| formula | space group | functional | result |
|---|---|---|---|
| tetragonal ZnMo₄Nb₅ | P4/mmm | DFT (r2SCAN) | mean Bader basin volume V_Bader of Nb 15.3 Å3; mean Bader basin volume V_Bader of Mo 18.4 Å3; mean Bader basin volume V_Bader of Zn 15.5 Å3 |
| 1T-MnLi₂O₂ | - | r2SCAN+U | mean Bader basin volume V_Bader of Li 2.8 Å3; mean Bader basin volume V_Bader of Mn 9.9 Å3; mean Bader basin volume V_Bader of O 15.2 Å3 |